First-principles data

1. Ca2IrO3 (Immm, No. 71): DFT (r2SCAN) incompressibility 124 GPa
2. V2MoAu (P4/mmm, No. 123): DFT-PBEsol incompressibility 214 GPa
3. HfTi3N4 (Cmmm, No. 65): DFT (r2SCAN) incompressibility 285 GPa
4. LaPd8Al4 (I4/mmm, No. 139): DFT (r2SCAN) incompressibility 144 GPa